Simulation summary

Rb4Np3ZrS8 [R-3m]
functional: r²SCAN+rVV10
Np spin moment magnitude (with SOC): 3.49 Bohr magnetons
Zr spin moment magnitude (with SOC): 0.40 Bohr magnetons
spin contribution to the total magnetic moment with SOC: 0.07 μB per formula unit

KLiPuS3 [Cmcm]
functional: r2SCAN
Pu spin moment magnitude (with SOC): 3.83 Bohr magnetons
spin contribution to the total magnetic moment with SOC: 3.85 μB per formula unit

LaBiMn2O6 [Pmc21]
functional: r²SCAN+U
Mn spin moment magnitude (with SOC): 3.37 Bohr magnetons
spin contribution to the total magnetic moment with SOC: 7.99 μB per formula unit

La4Fe2Sn5 [P-1]
functional: r2SCAN
Fe spin moment magnitude (with SOC): 2.74 Bohr magnetons

Ti2AuZn [P4/mmm]
functional: r2SCAN
Ti spin moment magnitude (with SOC): 0.78 Bohr magnetons

PbNpIrO6 [P-31c]
functional: r2SCAN
Np spin moment magnitude (with SOC): 1.01 Bohr magnetons
Ir spin moment magnitude (with SOC): 0.37 Bohr magnetons

RbTlFeBr4 [P21]
functional: r²SCAN+U+rVV10
Fe spin moment magnitude (with SOC): 3.52 Bohr magnetons

W2NiIr9 [P4/mmm]
functional: r2SCAN
Ni spin moment magnitude (with SOC): 0.75 Bohr magnetons

Rb4La3PuSe8 [R-3m]
functional: r²SCAN+rVV10
Pu spin moment magnitude (with SOC): 4.67 Bohr magnetons
spin contribution to the total magnetic moment with SOC: 4.85 μB per formula unit

Cs2UF6 [Immm]
functional: r²SCAN+U
U spin moment magnitude (with SOC): 1.59 Bohr magnetons
spin contribution to the total magnetic moment with SOC: 1.91 μB per formula unit

Cs2TlCeF6 [Fm-3m]
functional: r²SCAN+U
Ce spin moment magnitude (with SOC): 0.92 Bohr magnetons
spin contribution to the total magnetic moment with SOC: 0.99 μB per formula unit

RbPb2CeBr8 [P2/m]
functional: r²SCAN+U
Ce spin moment magnitude (with SOC): 1.00 Bohr magnetons
spin contribution to the total magnetic moment with SOC: 0.99 μB per formula unit